Simulation summary

[GGA-PBEsol] Ga9In3N2 (P-3m1): conventional cell volume = 248.5 Å³, number of formula units Z = 1
[r2SCAN meta-GGA] pucherite (bismuth vanadium tetraoxide): unit cell volume = 319.1 Å³, number of atoms in the cell = 24, volume per atom = 13.29 Å³
[MACE-MPA-0 (machine-learned potential)] Cr4Al11 (P-1): unit cell volume (15 atoms) = 220.2 Å³
[r2SCAN meta-GGA] MoGe2 (P6222): volume of the conventional unit cell = 135.4 Å³, number of atoms in the cell = 9
[GGA-PBE] SrFe2AuGe (P4/nmm): unit cell volume (10 atoms) = 192.4 Å³
[r2SCAN meta-GGA] Zr4InBi2 (I-42d): unit cell volume = 674.5 Å³, number of atoms in the cell = 28, volume per atom = 24.09 Å³
[r2SCAN+U] Cu3Co(OH)6Cl2 (C2/m): unit-cell volume (Z = 2) = 379.1 Å³
[MACE-MPA-0 (machine-learned potential)] MgMnTe2 (P-4m2) (remark: not the ground state): volume of the unit cell (4 atoms) = 135.1 Å³
[DFT-LDA] Sc2CuAgSe4 (Cm): unit-cell volume = 328.7 Å³, number of formula units Z = 2, volume per atom = 20.55 Å³
[HSE12s] Al5N2P2Sb (R3m): cell volume (hexagonal axes) = 514.1 Å³, number of atoms in the cell = 30
[GGA-PBE] Si2GeO6 (C2): unit-cell volume = 245.3 Å³, number of atoms in the cell = 18, volume per atom = 13.63 Å³
[r2SCAN meta-GGA] Pb2NbO4 (I4/mmm) (remark: doubtful): cell volume = 211.7 Å³, number of formula units Z = 2, volume per atom = 15.12 Å³
[Stillinger-Weber (force field)] Zn2SeTe (P3m1): unit-cell volume = 102.6 Å³, number of atoms in the cell = 4
[r2SCAN meta-GGA] CuAl7W12O48 (P1): unit cell volume = 1040 Å³, number of atoms in the cell = 68, volume per atom = 15.30 Å³
[GGA-PBEsol] Ru2AlSi (Fm-3m): conventional cell volume = 201.2 Å³, number of formula units Z = 4, volume per atom = 12.58 Å³
[HSE06 hybrid DFT] LaCu3Se3 (P-31m): unit cell volume = 301.7 Å³, number of formula units Z = 2
[r2SCAN+rVV10] RbHSe (rubidium hydroselenide) (R3m): volume of the conventional unit cell (hexagonal axes) = 253.4 Å³, number of formula units Z = 3
[PBE+U] K3YNi2O6 (Pnnm): unit cell volume = 449.3 Å³, number of atoms in the cell = 24
[GGA-PBEsol] MgGa2 (R-3m): cell volume (hexagonal axes) = 188.4 Å³, number of atoms in the cell = 9, volume per atom = 20.93 Å³
[HSE06 hybrid DFT] Ga3In2As4Sb (Cm): volume of the unit cell = 524.0 Å³, number of formula units Z = 2, volume per atom = 26.20 Å³
[r2SCAN+U] Ni6O7 (C2/m): cell volume (Z = 2) = 248.8 Å³, volume per atom = 9.570 Å³
[HSE06 hybrid DFT] KTaSe2 (P-6m2): unit cell volume (4 atoms) = 89.68 Å³
[MACE-MPA-0 (machine-learned potential)] InSbTe3 (P2_1/m): cell volume (10 atoms) = 358.5 Å³
[r2SCAN+D3(BJ)] L21 NbRu2Al: cell volume V (Z = 4) = 230.2 Å³, volume per atom = 14.39 Å³